DFT results

Calculations on Pd₅InGe (space group P4/mmm, tetragonal) with r²SCAN yield an absorption of a small sphere in water (400 to 700 nm) of 18 μm²/μm³ and an absorption of a small sphere in water (700 to 1350 nm) of 4.6 μm²/μm³.
With r²SCAN, we obtain for CaPdIn₆ (space group P4/mmm, tetragonal) a bulk modulus of 55 GPa.
With HSE, we obtain for GaHPo (space group Cm, monoclinic) a calculated least direct gap of 1.65 eV, a calculated band gap with spin-orbit coupling of 0.77 eV and a calculated least direct gap with spin-orbit coupling of 0.94 eV.
Calculations on Sr₂MnMoO₆ (space group I4/mmm, tetragonal) with r²SCAN yield an energy of formation of -2.66 eV/atom.